Simulation summary

Ga6N3P2As (space group Pm) / r2SCAN / volume of the conventional unit cell 188.4 Å³ / number of formula units Z 1
ordered CdSe₀.₂₅S₀.₅Te₀.₂₅ (space group Cm, monoclinic) / Stillinger-Weber (force field) / volume of the conventional unit cell (16 atoms) 442.6 Å³ / volume per atom 27.66 Å³